| Compound | Space group | Theory | Remark | Highest zone-center phonon frequency [cm⁻¹] |
|---|---|---|---|---|
| intermetallic AuCu2Sn | Amm2 | PET-OMat-S (machine-learned potential) | without LO-TO splitting | 192 |
| Al3Ga2PAs4 | Imm2 | PBEsol | without LO-TO splitting | 415 |
| ordered Cd0.2Hg0.8Se0.8Te0.2 | Imm2 | PET-OMat-S (machine-learned potential) | without LO-TO splitting | 160 |
| sodium magnesium manganese fluoride (Na2MgMnF6) | P21/c | r2SCAN+U | without LO-TO splitting | 486 |